Simulation summary

| crystal | space group | system | functional | result |
|---|---|---|---|---|
| NiPd6Sn | P4/mmm | - | r²SCAN | minimum Ni–Pd interatomic distance 2.71 Å; closest Pd–Pd contact distance 2.71 Å; minimum Pd–Sn interatomic distance 2.81 Å |
| beta′-MoO3 | P21/c | at 300 K | r²SCAN | median phonon group velocity (heat-carrying modes, κ_max direction) 2.8 km s⁻¹; median τ_ph (heat carriers, highest-κ direction) 2.4 ps |
| MgNi2O3 | #164 | - | r2SCAN+U | distance to the convex hull 11 meV per atom; density 5.71 g/cc |
| In4GeSb2Po | #121 | - | r2SCAN+rVV10 | V_zz(Po) -7.96 ×10²¹ V/m²; Po-site field-gradient asymmetry parameter 0.00 |
| Cs2PuB2O7 | #15 | - | r2SCAN+U | mean Bader atomic volume of cesium 35.7 Å3; mean Bader atomic volume of plutonium 14.3 Å3; mean Bader atomic volume of boron 1.8 Å3; mean Bader atomic volume of oxygen 17.0 Å3 |
| BaCoIn4 | #51 | - | r²SCAN | partial DOS of Ba 5d states at E_F per eV and Ba atom 0.27; partial DOS of Co 3d states at E_F per eV and Co atom 0.86; partial DOS of In 5s states at E_F per eV and In atom 0.032; partial DOS of In 5p states at E_F per eV and In atom 0.25 |
| Y3GaO6 | #36 | Y 3d5/2 level | HSE06 | binding energy E_B (E_VBM = 0) 153.16 eV |
| NdSb3Te6 | #11 | - | r2SCAN with independent particles and HSE06's gap, at long wavelengths | static birefringence Δn (IPA) 0.438; long-wavelength refractive index (IPA) 4.61 |